We ran DFT (r2SCAN) on Y2Mn2Co15 [R-3m, #166] and found that its total magnetic moment per formula unit is 31.49 μB.
We ran DFT (r2SCAN) on Fe3Te [P4/nmm, #129] and found that its magnetic moment is 6.6 μB per formula unit.